Calculated properties

Nb$_4$Si$_3$Ta [I4/mcm] by r²SCAN → B$_0$ 205 GPa
InPd$_6$Te [P4/mmm] by HSE06 → B$_0$ 152 GPa
SiTiV [I4/mmm] by GGA-PBEsol → B$_0$ 161 GPa
C$_4$IrSr$_3$ [C2/m] by r²SCAN → B$_0$ 60 GPa